- tetragonal LaNiBC (space group No. 129): DFT (r2SCAN) number of electrons in occupied 5d states per La atom 1.9, lanthanum 5d band centre (filled states only, Fermi level at zero) -3.19 eV, number of electrons in occupied 4f states per La atom 0.2, lanthanum 4f band centre (filled states only, Fermi level at zero) -2.10 eV, number of electrons in occupied 3d states per Ni atom 8.8, nickel 3d band centre (filled states only, Fermi level at zero) -1.93 eV
- RbLiZrSe3 (space group P21/m): r2SCAN+rVV10 number of electrons in occupied 4p states per Rb atom 6.0, rubidium 4p band centre (filled states only, valence band top at zero) -10.55 eV, number of electrons in occupied 4d states per Zr atom 2.6, number of electrons in occupied 4p states per Se atom 4.9, selenium 4p band centre (filled states only, valence band top at zero) -1.86 eV